crystal & space group & functional & DOS at the Fermi level (SOC included) [per eV per atom] \\
\hline
Rb2InBiH & P21/m & r²SCAN+rVV10 & 0.11 \\